First-principles data

At the r2SCAN with hybrid band edges level, a 4H-SiC channel with an amorphous Y0.7B0.3O1.09N0.27 dielectric (remark: a learned potential made the glass; this method failed a lab check: barrier for electrons) shows an electron barrier of 0.305 eV.
At the r2SCAN+rVV10 level, HfTe2 (hafnium ditelluride) in P63mc shows a formation energy of -0.97 eV/atom.
At the r2SCAN+rVV10 with HSE06 band edges level, the Te self-interstitial (Te(i)) in Cu2 Si1 Te3 in Cc (at the chemical potential limit most favorable to the defect) (remark: further charges may be stable) shows a formation energy with Fermi level in mid gap of 2.60 eV.
According to DFT (LDA), Co1 Ge1 Ni1 Si3 in R3m (remark: doubtful: it includes the strain energy of another functional's geometry) has a formation energy of -0.44 eV/atom.
According to DFT (r2SCAN), Al6 Au2 Pd1 in Immm has a resistivity times mean free path along worst axis of 10.7 ×10⁻¹⁶ Ω m².
At the hybrid DFT (HSE06) level, Ga4 In4 S17 Zn5 in I-4 shows a calculated least direct gap of 2.70 eV and a calculated band gap with spin-orbit coupling of 2.61 eV.
According to DFT (r2SCAN), Al3 Cu2 Mg9 Si7 in P-6 has an elastic constant (C11) of 167 GPa, an elastic constant (C12) of 40.5 GPa, an elastic constant (C13) of 35.0 GPa, an elastic constant (C33) of 144 GPa and an elastic constant (C44) of 41.8 GPa.
At the DFT (r2SCAN) level, Ba2 F2 Se2 Zn1 in P-4m2 (absolute temperature 300 K) shows a lattice thermal conductivity of 3.6 W/(m K), an isotopically pure lattice thermal conductivity of 3.6 W/(m K), a lattice thermal conductivity in 100 nm grains of 2.7 W/(m K), a lattice thermal diffusivity of 2.1 mm²/s, an isochoric heat capacity of 1.68 MJ/(m³ K) and a heat capacity weighted anharmonic linewidth percent of frequency of 1.8.
According to DFT (r2SCAN), Ge2 In1 La1 in P4/mmm has an electrons per atom (filled shells, In 5p) of 1.6, a band centre from the Fermi level (filled shells, In 5p) of -3.49 eV, an electrons per atom (filled shells, Ge 4s) of 1.5, a band centre from the Fermi level (filled shells, Ge 4s) of -7.96 eV, an electrons per atom (filled shells, Ge 4p) of 2.5 and a band centre from the Fermi level (filled shells, Ge 4p) of -2.46 eV.
According to r2SCAN+rVV10, Ba2 Br2 F1 H1 in P-4m2 (absolute temperature 600 K) has a frequency below which heat is carried in 100 nm grains (50%) of 56 cm-1 and a frequency below which heat is carried in 100 nm grains (90%) of 99 cm-1.
At the r2SCAN+rVV10 with HSE06 band edges level, O incorporated on the N sublattice (O(N)) in C4H5AgN2 in P21/c (position 4e, fractional coordinates 0.34, 0.75, 0.36, with the crystal's decomposition phases as atomic reservoirs) (remark: further charges may be stable) shows a formation energy with Fermi level at valence band top (charge +1) of 1.12 eV, a formation energy with Fermi level at valence band top (charge 0) of 3.65 eV and a formation energy with Fermi level at valence band top (charge -1) of 6.01 eV.
As measured, CuInTe2 (I-42d) has a linear thermal expansion coefficient of 7.1 10⁻⁶/K (chalcopyrite, 300 K) and a linear thermal expansion coefficient of 7.1 10⁻⁶/K. At the r2SCAN+rVV10 level, CuInTe2 (copper indium telluride) in I-42d shows a thermal expansion at 300 K (a) of 8.8 ppm/K, a thermal expansion at 300 K (b) of 8.8 ppm/K and a thermal expansion at 300 K (c) of 8.7 ppm/K.